Calculated properties

hybrid DFT (HSE06) run on orthorhombic TlIn4IBr4 [Imm2] finished: cell volume (20 atoms) = 779.6 Å³
PET-OMat-S (machine-learned potential) run on orthorhombic Ti2ZnN [Cmcm] finished: unit cell volume = 205.2 Å³, number of atoms in the cell = 16
DFT (r2SCAN) run on Zn3GaN3 [Pmn21] finished: unit cell volume = 161.4 Å³, number of atoms in the cell = 14, volume per atom = 11.53 Å³
r²SCAN+rVV10 run on trigonal WMoSe3Te [P-3m1] finished: conventional cell volume = 263.2 Å³, number of formula units Z = 2, volume per atom = 21.93 Å³
PET-OMAD-S (machine-learned potential) run on tetragonal LaCuAuGe2 [I-4m2] finished: unit cell volume = 190.1 Å³, number of atoms in the cell = 10
DFT (PBE) run on rhombohedral WTiCV [R3m] finished: cell volume (hexagonal axes) = 158.2 Å³, number of formula units Z = 3
DFT (PBEsol) run on monoclinic CdN4H8Cl2 [C2/m] finished: cell volume (Z = 2) = 301.0 Å³
MACE-MPA-0+D3(BJ) (machine-learned potential) run on monoclinic IrCoSi2 [P21] finished: unit cell volume (8 atoms) = 94.35 Å³